[PET-OMat-S (machine-learned potential)] Mg2AsP7 (P1): transverse wave speed cT in a polycrystalline solid = 3.337 km/s, Debye temperature from elastic wave velocities = 404.3 K
[r²SCAN+rVV10 with HSE06 band edges] CuAu-ordered Ga2SbAs (P-4m2), Si on Ga's site, in the growth that favours it most: defect formation energy at mid-gap = 0.59 eV
[DFT (r2SCAN)] Nb6NiPd (I4/mmm): net magnetic moment μ = 0.00 μ_B/atom
[DFT (r2SCAN)] SrYBO4 (P21/m): E_above_hull = 62 meV/atom, cohesive energy per atom = 6.64 eV/atom, density = 4.96 g/cm^3
[DFT (r2SCAN)] Zr3SiO8 (I-42m), Vac_Zr^{0}, Wyckoff position 4d at (0, 0.5, 0.25), in the Zr-rich limit: formation energy without structural relaxation = 18.17 eV, ΔM_tot = 2 μB
[r²SCAN+rVV10] Mg2In3Bi2 (C2/m): bare intraband plasma frequency ħω_p = 4.85 eV, minimum Drude plasma frequency over polarization directions = 4.14 eV, lowest plasmon energy ħω_pl = 11.40 eV, plasmonic quality factor −ε1/ε2 at 633 nm = 0.33, solar energy absorption of an opaque layer = 28 %, visible light transmission (VLT) through a 10 nm film = 11 %
[SCAN] zirconium trisulfide (ZrS3), Cl_S (3-fold site) in a sheet, 16.7% Cl-doped (remark: doubtful: the k-mesh, or the interpolation on it, may be too coarse): work function = 5.17 eV
[r²SCAN+rVV10] LiTlSnTe2 (C2/m): tin electric field gradient (Vzz) = -8.19 ×10²¹ V/m², asymmetry parameter η of the Sn EFG tensor = 0.24
[r²SCAN and r²SCAN+rVV10] Mg2HgCdSe4 (I-42m) (remark: signs depend on the cell's orientation): r41^ion = 2.85 pm/V, r63^ion = 1.79 pm/V
[r²SCAN with HSE06 band edges] Y3ONS2 (C2/m), Vac_N (remark: further charges may be stable): zero-phonon line for hole capture in charge state +1 = 2.02 eV, relaxation energy for hole capture in charge state +1 = 0.44 eV, ⟨ħω⟩ (h⁺ capture, initial q = +1) = 37 meV, Huang–Rhys factor S (lower bound, hole capture, q = +1) = 11.8, classical barrier ΔEb for non-radiative hole capture in the +1 charge state = 1.41 eV, free-to-bound emission peak (radiative hole capture, initial q = +1) = 1.58 eV
[hybrid DFT (HSE06)] NaLiPdO2 (Imm2): theoretical smallest valence-to-conduction band separation at the same k-point = 3.82 eV, theoretical band-gap energy (incl. SOC) = 3.14 eV
[r²SCAN+rVV10 with HSE06 band edges] cubic Li2O(111) covered by cubic ZnTe(111)A, coincidence cell 2: VBO (ZnTe − Li2O) = 2.13 eV, CBO (ZnTe − Li2O) = -2.50 eV